* NbWCr2 in Fm-3m, No. 225: r²SCAN cell volume (16 atoms) 226.7 Å³